First-principles data

We ran DFT (r2SCAN) on V₃Rh₂Pt in Imma (remark: metallic, and in good metals electrons carry most of the heat) and found that its Pugh's ductility index (B/G) is 1.98, its longitudinal acoustic velocity is 5.83 km/s, its vt is 3.21 km/s, its vm is 3.57 km/s, its Debye temperature TD is 444 K and its κL,min is 1.2 W m-1 K-1.

We ran PBE0 on Sc₄In₂O₉ in P3̄c1 and found that its calculated band gap is 6.1 eV.

When Ce on the Ca site in CaAlO(BO₃) in Ccc2 is calculated with r2SCAN with HSE06 band edges (remark: further charges may be stable), the zero-phonon line for electron capture in charge state +2 is 4.55 eV, the E_rel (e⁻ capture at q = +2) is 1.13 eV, the ⟨ħω⟩ (e⁻ capture, initial q = +2) is 85 meV, the S (Huang–Rhys, lower bound) for e⁻ capture at q = +2 is 13.4, the classical barrier for nonradiative electron capture in the +2 charge state is 2.58 eV and the photoluminescence peak energy for radiative recombination of a conduction-band electron with the defect in charge state +2 is 3.42 eV.

We ran DFT (r2SCAN) on Ti₄CoNi₃ in Cm (Cm order with 25% unlike pairs) and found that its lattice constant a is 5.708 Å, its length of lattice vector b is 8.067 Å, its length of lattice vector c is 5.012 Å, its ρ is 6.636 g/cm3 and its average nearest-neighbor distance ⟨dNN⟩ is 2.496 Å.

We ran DFT (r2SCAN) on BaSrCu₂Se₂F₂ in P4mm and found that its electron density-of-states effective mass is 0.33 m_0, its CB effective density of states at 300 K is 4.7e+18 per cm³, its energy offset of the second conduction band from the first is 0.04 eV, its valence-band hole effective mass is 1.0 m_0, its hole density-of-states effective mass is 3.7 m_0 and its VB effective density of states at 300 K is 1.8e+20 per cm³.

We ran DFT (r2SCAN) on KTlOs₂O₈ in C2/m and found that its average K Bader charge is 0.90 e, its average Tl Bader charge is 0.90 e, its average Os Bader charge is 2.58 e and its average O Bader charge is -0.87 e.

We ran r2SCAN+rVV10 shifted to the HSE06 gap on RbCrSe2 in R-3m and found that its refractive index at 589 nm (E ⊥ c) is 3.51 and its n (E ∥ c, λ = 589 nm) is 2.91.

When ordered BaMg₀.₅Zn₀.₅ in P4/mmm is calculated with DFT (r2SCAN), the EFG tensor eigenvalue Vzz for Ba is -0.34 ×10²¹ V/m², the Ba-site field-gradient asymmetry parameter is 0.89, the Ba quadrupolar coupling constant CQ (absolute value) is 1.91 MHz, the Ba NQR frequency ν_NQR (highest line) is 1.07 MHz, the EFG tensor eigenvalue Vzz for Mg is -0.24 ×10²¹ V/m² and the Mg-site field-gradient asymmetry parameter is 0.00.

We ran r2SCAN+rVV10 on SnSeS in P63mc and found that its S quadrupolar coupling constant CQ (absolute value) is 9.89 MHz and its S NQR frequency ν_NQR (highest line) is 4.95 MHz.

When Sc2AgSn4 in I4/mmm is calculated with DFT (r2SCAN), the ε″ (interband, 3 eV) is 12 and the ε″ (interband, 5 eV) is 7.6.

When MgAg₄Au in C2/m is calculated with DFT (r2SCAN), the DOS at EF is 0.27 per eV per atom.

We ran hybrid DFT (HSE06) on Ca₂ZnCrN₄ in Pmn2₁ and found that its calculated band gap is 2.0 eV.